Simulation summary

Task: estimate the r²SCAN, for the best-conducting or the mean polarisation result for Ag5Ba (P6/mmm).
Answer: lowest plasmon energy (best-conducting or mean polarization) 3.36 eV

Task: estimate the r²SCAN+rVV10, for the best-conducting or the mean polarisation result for GaTh2N2 (P4/nmm).
Answer: lowest plasmon energy (best-conducting or mean polarization) 15.67 eV

Task: estimate the r²SCAN, for the best-conducting or the mean polarisation result for TcRbO3 (Pm-3m).
Answer: lowest plasmon energy (best-conducting or mean polarization) 2.10 eV

Task: estimate the r²SCAN, for the best-conducting or the mean polarisation result for SnHf3C2 (P6_3/mmc) (remark: above a zero of ε1 at 1.10 eV that is too damped to count).
Answer: lowest plasmon energy (best-conducting or mean polarization) 19.45 eV